First-principles data

Compound  Space group  Case  Method  Surface ionization energy [eV]
Mg1 S3 Zn2  Cmc2_1, no. 36  (110) slab, outermost layer MgZnS2, subsurface Zn2S2, from the bulk band edges  DFT-r2SCAN  6.31